BBeNaO3 (P-1, #2) by r2SCAN => nearest neighbours (B–O) 1.36 Å, nearest neighbours (Be–O) 1.58 Å, nearest neighbours (Na–O) 2.25 Å
Au2YZn (Fm-3m, #225) by r2SCAN => states at the Fermi level 0.47 per eV per atom
TaMnAl2 (P4mm) by r2SCAN => unscreened plasma energy of free electrons 3.02 eV, least unscreened plasma energy over polarisations 2.42 eV, lowest plasmon 19.59 eV, sunlight absorbed by an opaque piece 48 %, daylight through a 10 nm film 15 %, width of hyperbolic range 0.00 eV
ordered In0.2Al0.8Sb (Imm2, #44) by r²SCAN and r²SCAN+rVV10 => highest polar longitudinal frequency 330 cm-1
non-crystalline In28.57Zn14.29O57.14 by r²SCAN+rVV10 (remark: a learned potential made the glass) => Cahill-Pohl minimum thermal conductivity at 300 K 0.90 W/(m K), Cahill-Pohl minimum thermal conductivity at high temperature 1.0 W/(m K), longitudinal speed of sound 5.01 km/s, transverse speed of sound 2.48 km/s
B2GaLuO6 (R-3, #148), (0001) plane strained biaxially by -3% by SevenNet-0 (machine-learned potential) => energy relative to the unstrained cell 20.53 meV/atom, mean in-plane stress, positive in tension -11.19 GPa
Co3Fe5NiPt (P4mm, #99), under uniaxial strain of -1.5% in the [110] direction by MS2 (remark: doubtful: it relaxed to a cell whose proportions differ from the given one's by over 8%) => volume 11.6 Å³/atom
Ag7O12Pr (Im-3, #204) by OFR2 => density of states within about 0.4 eV of the Fermi level 0.333 states/eV per atom